[DFT (r2SCAN)] Ag2Zn2Al3 in P21/c, no. 14: volume of the conventional unit cell (14 atoms) = 235.1 Å³, volume per atom = 16.79 Å³
[r²SCAN+SOC] HfZr3Pb2As2 in P3m1: volume of the conventional unit cell = 181.4 Å³, number of formula units Z = 1
[r²SCAN+U] Sc2TiO5 in Cmc21, no. 36: volume of the conventional unit cell = 400.0 Å³, number of atoms in the cell = 32
[HSE12s+SOC] zirconium disilicide in Cmcm, no. 63: volume of the conventional unit cell (Z = 4) = 198.4 Å³
[DFT (r2SCAN)] HgZn2S3 in P3m1: volume of the conventional unit cell (12 atoms) = 259.1 Å³
[rVV10] nickel ditelluride in Cmcm, no. 63: volume of the conventional unit cell = 293.4 Å³, number of atoms in the cell = 12
[rSCAN] ordered AlP0.75As0.25 in P-4m2, no. 115: volume of the conventional unit cell = 168.5 Å³, number of atoms in the cell = 8
[DFT (r2SCAN)] CsPb2Cl5 in Immm, no. 71: volume of the conventional unit cell = 501.1 Å³, number of atoms in the cell = 16, volume per atom = 31.32 Å³
[DFT (r2SCAN)] bcc indium: volume of the conventional unit cell (2 atoms) = 52.76 Å³, volume per atom = 26.38 Å³
[DFT (PBEsol)] SrZr2Pt2 in I4/mmm: volume of the conventional unit cell (10 atoms) = 232.0 Å³, volume per atom = 23.20 Å³
[r²SCAN+D3(BJ)-ATM] ordered Mg0.2Zn0.8S in Imm2, no. 44: volume of the conventional unit cell (20 atoms) = 398.7 Å³, volume per atom = 19.93 Å³
[DFT (r2SCAN)] Ba2CdS3 in Pnma, no. 62: volume of the conventional unit cell = 682.0 Å³, number of atoms in the cell = 24
[DFT (r2SCAN)] MnFe4Ga in P-1: volume of the conventional unit cell (12 atoms) = 150.1 Å³
[hybrid DFT (HSE06)] K2In2SiGe3O12 in P1, no. 1: volume of the conventional unit cell = 264.3 Å³, number of formula units Z = 1
[DFT (r2SCAN)] BaMg2Bi2 in P-3m1, no. 164: volume of the conventional unit cell = 171.6 Å³, number of formula units Z = 1, volume per atom = 34.31 Å³
[DFT (r2SCAN)] V6PtGa in Pm-3, no. 200: volume of the conventional unit cell = 108.4 Å³, number of formula units Z = 1